When Zr₃AlSe (Cmcm) is calculated with PBEsol (remark: without LO-TO splitting), the ω_max(Γ) is 346 1/cm.
We ran rVV10 on TiSeTe (P3m1) (cell parameters taken from MnSeTe) (remark: without LO-TO splitting) and found that its ω_max(Γ) is 274 1/cm.
We ran PBEsol on TlHF₂ (R3̄m) (uniaxially strained by +1% along [0001]) (remark: without LO-TO splitting) and found that its ω_max(Γ) is 1444 1/cm.
When BaAu5 (P6/mmm) is calculated with r2SCAN (remark: without LO-TO splitting), the ω_max(Γ) is 139 1/cm.
When ordered CdSnS₁.₅Se₀.₅ (R3m) is calculated with PET-OMAD-S (machine-learned potential) (remark: without LO-TO splitting), the ω_max(Γ) is 234 1/cm.
When Cs₂KVF₆ (R3̄m) is calculated with r2SCAN+U (remark: without LO-TO splitting), the ω_max(Γ) is 521 1/cm.
When beta-iron tetraphosphide is calculated with r2SCAN (remark: without LO-TO splitting), the ω_max(Γ) is 533 1/cm.
We ran HSE06 on TiRhPtCu (Pmmm) (remark: without LO-TO splitting) and found that its ω_max(Γ) is 235 1/cm.